We ran r2SCAN+rVV10 on P42/mnm CoGa3(001) on Immm RbO(001) (remark: this method failed a lab check: work of separation) and found that its work of interfacial separation is 0.52 J m-2.
When chalcopyrite CuInSe$_2$ in I$\bar{4}$2d, no. 122 is calculated with r2SCAN, the phonon contribution to the Helmholtz free energy (T = 50 K) is 24 meV atom⁻¹, the phonon contribution to the Helmholtz free energy (T = 100 K) is 18 meV atom⁻¹, the phonon contribution to the Helmholtz free energy (T = 200 K) is -6 meV atom⁻¹, the phonon contribution to the Helmholtz free energy (T = 298 K) is -42 meV atom⁻¹, the phonon contribution to the Helmholtz free energy (T = 600 K) is -196 meV atom⁻¹ and the phonon contribution to the Helmholtz free energy (T = 1000 K) is -459 meV atom⁻¹.